Computed values

* Nb3GaN (space group Cmcm): r2SCANh ρ<sub>calc</sub> 8.35 g cm⁻³, energy relative to competing phases 13 meV per atom
* Ga<sub>2</sub>MgN<sub>4</sub>Sn (space group I-42m): r2SCAN ρ<sub>calc</sub> 5.58 g cm⁻³, energy relative to competing phases 43 meV per atom, E<sub>coh</sub> 4.24 eV/atom